| crystal | symmetry | method | maximum refractive index over all polarization directions at a wavelength of 1550 nm |
|---|---|---|---|
| orthorhombic SiB<sub>3</sub> | Imma, orthorhombic | r2SCAN with the gap of HSE06, with independent particles | 3.36 |